r²SCAN+rVV10 with HSE06 band edges gives an In_Sn center in CaSn₂F₆ [P-1] (site 2i at 0.49 0.24 0.13) a transition level ε(+1/0) measured from the VBM of 1.54 eV, a transition level ε(+1/0) measured down from the CBM of 2.75 eV, a transition level ε(0/-1) measured from the VBM of 1.77 eV and a transition level ε(0/-1) measured down from the CBM of 2.53 eV. r²SCAN with HSE06 band edges gives Hg on Cu's site in CuHg2BS4 [I-4] (remark: further charges may be stable) a transition level ε(+1/0) measured from the VBM of 1.25 eV and a transition level ε(+1/0) measured down from the CBM of 0.01 eV. r²SCAN with HSE06 band edges predicts that a Cr_Mg center in AgMgAsO₄ [I-4] (remark: further charges may be stable) has a transition level ε(+2/+1) measured from the VBM of 0.71 eV, a transition level ε(+2/+1) measured down from the CBM of 2.81 eV, a transition level ε(+1/0) measured from the VBM of 2.35 eV and a transition level ε(+1/0) measured down from the CBM of 1.16 eV. HSE06 hybrid DFT predicts that a Mg_In center in c-indium oxide has a transition level ε(0/-1) measured from the VBM of 0.76 eV and a transition level ε(0/-1) measured down from the CBM of 1.84 eV. DD-RSH-CAM gives a F_O center in WO₃ (tungsten trioxide) [P-42₁m] (site 4e at 0.24 0.74 0.51) (remark: further charges may be stable; The perfect crystal gains by a distortion that a defect or a carrier set off in another calculation, so it is probably unstable at 0 K, and these numbers are for the undistorted form) a transition level ε(+1/0) measured from the VBM of 3.38 eV and a transition level ε(+1/0) measured down from the CBM of 0.01 eV. DD-RSH-CAM predicts that a Hᵢ center in KY₃F₁₀ [Fm-3m] has a transition level ε(+1/-1) measured from the VBM of 8.73 eV and a transition level ε(+1/-1) measured down from the CBM of 4.14 eV. HSE06 hybrid DFT predicts that a P_La center in melt-quenched amorphous La–O (40 at.% La and 60 at.% O) (mean over sites) (remark: this method failed its lab check; a learned potential made the glass) has a transition level ε(+2/0) measured from the VBM of 3.09 eV and a transition level ε(+2/0) measured down from the CBM of 1.63 eV. r²SCAN with HSE06 band edges predicts that Zr on La's site in H-LaBO3 [P21/m] (remark: further charges may be stable) has a transition level ε(+1/0) measured from the VBM of 4.87 eV, a transition level ε(+1/0) measured down from the CBM of 1.38 eV, a transition level ε(0/-1) measured from the VBM of 5.38 eV, a transition level ε(0/-1) measured down from the CBM of 0.87 eV, a transition level ε(-1/-3) measured from the VBM of 5.50 eV and a transition level ε(-1/-3) measured down from the CBM of 0.75 eV. r2SCAN meta-GGA predicts that Al_Zr-Hᵢ in monoclinic zirconia has a transition level ε(+1/0) measured from the VBM of -0.02 eV and a transition level ε(0/-2) measured from the VBM of 3.57 eV. DD-RSH-CAM gives a S_F center in Li₂GeF₆ (lithium hexafluorogermanate) [P4₂/mnm] (site 8j at 0.31 0.31 0.35) (remark: further charges may be stable) a transition level ε(+3/+2) measured from the VBM of 5.38 eV, a transition level ε(+3/+2) measured down from the CBM of 8.29 eV, a transition level ε(+2/+1) measured from the VBM of 6.40 eV, a transition level ε(+2/+1) measured down from the CBM of 7.28 eV, a transition level ε(+1/0) measured from the VBM of 6.54 eV and a transition level ε(+1/0) measured down from the CBM of 7.14 eV. HSE06 hybrid DFT gives a Pbᵢ center in Pb₂Ti₃O₈ [C2/m] (remark: further charges may be stable) a transition level ε(+4/+2) measured from the VBM of 0.68 eV, a transition level ε(+4/+2) measured down from the CBM of 2.14 eV, a transition level ε(+2/+1) measured from the VBM of 1.85 eV, a transition level ε(+2/+1) measured down from the CBM of 0.97 eV, a transition level ε(+1/-1) measured from the VBM of 2.27 eV and a transition level ε(+1/-1) measured down from the CBM of 0.54 eV. r2SCAN meta-GGA predicts that an Y_Ta center in melt-quenched amorphous Ta–O (28.6 at.% Ta and 71.4 at.% O) (mean over sites) (remark: the same calculation in HSE06 failed its lab check; a learned potential made the glass) has a transition level ε(0/-1) measured from the VBM of 1.47 eV, a transition level ε(-1/-2) measured from the VBM of 0.60 eV and a transition level ε(0/-2) measured from the VBM of 1.03 eV. r²SCAN+rVV10 with HSE06 band edges gives a Vac_Ba center in rock-salt barium selenide a transition level ε(-1/-2) measured from the VBM of 0.92 eV and a transition level ε(-1/-2) measured down from the CBM of 1.88 eV. HSE06 hybrid DFT gives a N_O center in Nb₂P₄O₁₅ [P2₁] (site 2a at 0.48 0.77 0.72) a transition level ε(+3/+2) measured from the VBM of 0.24 eV, a transition level ε(+3/+2) measured down from the CBM of 5.10 eV, a transition level ε(+2/+1) measured from the VBM of 1.47 eV, a transition level ε(+2/+1) measured down from the CBM of 3.87 eV, a transition level ε(+1/-1) measured from the VBM of 2.71 eV and a transition level ε(+1/-1) measured down from the CBM of 2.63 eV. HSE06 hybrid DFT predicts that a Vac_H center in KB₂₁H₁₈ [C2] (site 4c at 0.24 0.78 0.23) has a transition level ε(+1/0) measured from the VBM of 3.02 eV, a transition level ε(+1/0) measured down from the CBM of 2.40 eV, a transition level ε(0/-1) measured from the VBM of 3.94 eV and a transition level ε(0/-1) measured down from the CBM of 1.48 eV. HSE06 hybrid DFT predicts that a Vac_Zn center in Zn₄SeS₃ [P-43m] (remark: further charges may be stable) has a transition level ε(+2/0) measured from the VBM of 0.49 eV, a transition level ε(+2/0) measured down from the CBM of 2.57 eV, a transition level ε(0/-1) measured from the VBM of 0.87 eV, a transition level ε(0/-1) measured down from the CBM of 2.19 eV, a transition level ε(-1/-2) measured from the VBM of 1.00 eV and a transition level ε(-1/-2) measured down from the CBM of 2.06 eV. r²SCAN+rVV10 with HSE06 band edges gives an In_Cd center in HgCdTeSe [R3m] a transition level ε(+1/0) measured from the VBM of 0.40 eV and a transition level ε(+1/0) measured down from the CBM of 0.00 eV. HSE06 hybrid DFT gives a Se_Si center in SiSe₂ (silicon diselenide) [P2₁/c] (site 4e at 0.12 0.06 0.12) a transition level ε(+2/0) measured from the VBM of 0.76 eV, a transition level ε(+2/0) measured down from the CBM of 2.49 eV, a transition level ε(0/-1) measured from the VBM of 1.98 eV, a transition level ε(0/-1) measured down from the CBM of 1.27 eV, a transition level ε(-1/-2) measured from the VBM of 2.45 eV and a transition level ε(-1/-2) measured down from the CBM of 0.79 eV. HSE06 hybrid DFT gives a Li_Sr center in SrSc₂S₄ [Pnma] (remark: further charges may be stable) a transition level ε(+1/-1) measured from the VBM of 0.06 eV and a transition level ε(+1/-1) measured down from the CBM of 2.27 eV. HSE06 hybrid DFT gives a Si_B center in Ba₂Ca(BO₃)₂ [C2/m] a transition level ε(+1/0) measured from the VBM of 3.64 eV, a transition level ε(+1/0) measured down from the CBM of 2.26 eV, a transition level ε(0/-1) measured from the VBM of 3.77 eV and a transition level ε(0/-1) measured down from the CBM of 2.13 eV. DD-RSH-CAM predicts that a Vac_As center in Zn₂Sn₂AsP₃ [C2] has a transition level ε(+1/0) measured from the VBM of 0.67 eV, a transition level ε(+1/0) measured down from the CBM of 0.80 eV, a transition level ε(0/-1) measured from the VBM of 0.93 eV and a transition level ε(0/-1) measured down from the CBM of 0.54 eV. DD-RSH-CAM predicts that a Vac_Se center in Mg₃SeS₂ [Immm] (remark: further charges may be stable) has a transition level ε(+2/+1) measured from the VBM of 2.25 eV, a transition level ε(+2/+1) measured down from the CBM of 1.52 eV, a transition level ε(+1/0) measured from the VBM of 2.65 eV and a transition level ε(+1/0) measured down from the CBM of 1.13 eV. r²SCAN with HSE06 band edges gives a N_O center in KNa₂P₃O₉ [P-1] (site 2i at 0.15 0.87 0.35) a transition level ε(0/-1) measured from the VBM of 2.58 eV and a transition level ε(0/-1) measured down from the CBM of 4.58 eV. r²SCAN+rVV10 with HSE06 band edges gives a Liᵢ center in MgTe (magnesium telluride) [F-43m] a transition level ε(+1/0) measured from the VBM of 3.28 eV and a transition level ε(+1/0) measured down from the CBM of 0.05 eV. HSE06 hybrid DFT predicts that Sr vacancy in α-SrCN2 [Pnma] (remark: further charges may be stable) has a transition level ε(0/-2) measured from the VBM of 1.51 eV and a transition level ε(0/-2) measured down from the CBM of 3.32 eV. HSE06 hybrid DFT predicts that a Nd_Zn center in ZnAl₂Te₄ (zinc aluminum telluride) [I-4] (remark: 4f levels left out) has a transition level ε(+1/0) measured from the VBM of 1.81 eV, a transition level ε(+1/0) measured down from the CBM of 0.64 eV, a transition level ε(0/-1) measured from the VBM of 2.22 eV and a transition level ε(0/-1) measured down from the CBM of 0.22 eV. HSE06 hybrid DFT gives a Si_C center in 4H-silicon carbide [P6₃mc] (site 2a at 0 0 0.19) a transition level ε(+1/0) measured from the VBM of 0.33 eV and a transition level ε(+1/0) measured down from the CBM of 2.81 eV. r²SCAN with HSE06 band edges predicts that a Cu_Ti center in rutile titanium dioxide (remark: further charges may be stable) has a transition level ε(-1/-2) measured from the VBM of 1.37 eV, a transition level ε(-1/-2) measured down from the CBM of 2.01 eV, a transition level ε(-2/-3) measured from the VBM of 2.39 eV and a transition level ε(-2/-3) measured down from the CBM of 0.99 eV. DD-RSH-CAM gives a F_O center in CdSO₄·H₂O [P2₁/c] (site 4e at 0.28 0.1 0.23) a transition level ε(+1/-1) measured from the VBM of 5.75 eV and a transition level ε(+1/-1) measured down from the CBM of 2.57 eV. r²SCAN with HSE06 band edges gives a Cl_O center in Sc₂(SeO₃)₂(SeO₄) [P2₁/c] (site 4e at 0.23 0.53 0.48) a transition level ε(+1/0) measured from the VBM of 2.53 eV, a transition level ε(+1/0) measured down from the CBM of 3.13 eV, a transition level ε(0/-1) measured from the VBM of 3.42 eV and a transition level ε(0/-1) measured down from the CBM of 2.24 eV. r²SCAN with HSE06 band edges predicts that a Vac_Ga center in InGaO₃ [R-3] has a transition level ε(-2/-3) measured from the VBM of 2.40 eV and a transition level ε(-2/-3) measured down from the CBM of 1.02 eV. HSE06 hybrid DFT predicts that Sr_Hf-Hᵢ in HfZrO₄ (HZO) [Pc] (an ordered alloy) has a transition level ε(-1/-3) measured from the VBM of 4.05 eV and a transition level ε(-1/-3) measured down from the CBM of 1.53 eV.